First-principles data

DFT (r2SCAN) gives SiN2 in Pa-3 a volume of the conventional unit cell (12 atoms) of 87.57 Å³ and a volume per atom of 7.298 Å³.
PBE+D3(BJ) gives AsSbI<sub>6</sub> in R3 a volume of the conventional unit cell (hexagonal axes, Z = 3) of 917.2 Å³.